| formula | space group | method | result |
|---|---|---|---|
| CrNbTaN$_3$ | No. 44 | SevenNet-0 (machine-learned potential) | cell volume (12 atoms) 123.9 Å³ |
| C$_{16}$H$_{10}$Se$_4$ | No. 14 | r2SCAN+rVV10 | cell volume 714.0 Å³; number of formula units Z 2; volume per atom 11.90 Å³ |
| NaInPO$_4$F | No. 15 | r2SCAN | cell volume 402.6 Å³; number of atoms in the cell 32 |
| AlAgSiO$_4$ | No. 82 | PBEsol | cell volume (14 atoms) 188.0 Å³ |
| In$_2$Sr$_3$O$_5$F$_2$ | No. 139 | r2SCAN | cell volume 370.8 Å³; number of atoms in the cell 24 |
| PtIr$_3$ | No. 123 | r2SCAN | cell volume (Z = 1) 57.91 Å³ |
| ScLiTe$_2$ | No. 166 | PET-MAD-S 1.6 (machine-learned potential) | cell volume (hexagonal axes, 12 atoms) 312.5 Å³ |
| W3MoC4 | Amm2 | RPBE | cell volume 169.3 Å³; number of atoms in the cell 16; volume per atom 10.58 Å³ |